Calculated properties

Formula  Symmetry  Case  Functional  Result
BaGa₂Se₄  Cccm, no. 66  vacancy on the gallium sublattice, under the most favorable growth conditions for the defect  r²SCAN+rVV10 with HSE06 band edges  energy of defect formation with the Fermi level at the gap centre 2.20 eV
Au₃In₅Sb  Imm2, no. 44  (010) slab, 20.9 Å thick film  BEEF-vdW  E_vac − E_F 4.18 eV